Simulation summary

Task: estimate the r2SCAN+U+rVV10 result for VSeF2 in P21 (remark: the magnetic order is undecided).
Answer: total magnetic moment per formula unit 0.00 μB

Q: What does r²SCAN give for SmKSe2 in R-3m (remark: other calculations of this phase find no net moment)?
A: The magnetic moment per formula unit is 5.0 μB.

Task: estimate the r²SCAN result for RhO in P42/mmc (remark: the magnetic order is undecided).
Answer: total magnetic moment 0.2 μB per formula unit

Task: estimate the r²SCAN result for ZrNiN2 in Cmcm.
Answer: total magnetic moment 0.00 μB per formula unit

Task: estimate the HSE06+D3 result for In3Gd in Pm-3m (remark: in its own antiferromagnetic order).
Answer: net moment per formula unit 0.00 μB

Task: estimate the r2SCAN+U result for Co3Cs2F12 in C2/m (remark: the magnetic order is undecided).
Answer: total magnetic moment 1.00 μB/formula unit

Q: What does r²SCAN give for LaCoSiH in P4/nmm?
A: The total magnetic moment is 0.00 μB/formula unit.

Task: estimate the LDA result for CuPdPtFe in I-4m2.
Answer: total magnetic moment 3.71 μB per formula unit